r2SCAN+U predicts that trigonal barium lanthanum cobalt oxide BaLa2Co3O9 [P-3] has a 5p-projected electron count per Ba site in the occupied bands of 5.9, a barium 5p band centre (filled states only, Fermi level at zero) of -10.22 eV, a 5d-projected electron count per La site in the occupied bands of 1.1, a lanthanum 5d band centre (filled states only, Fermi level at zero) of -2.94 eV, a 4f-projected electron count per La site in the occupied bands of 0.2 and a lanthanum 4f band centre (filled states only, Fermi level at zero) of -1.99 eV. r2SCAN+rVV10 predicts that KC4O3SF9 [P-1] has a 3p-projected electron count per S site in the occupied bands of 1.6, a mean energy of the filled sulfur 3p states measured from the valence band edge of -6.07 eV, a 2p-projected electron count per F site in the occupied bands of 5.2 and a mean energy of the filled fluorine 2p states measured from the valence band edge of -5.44 eV.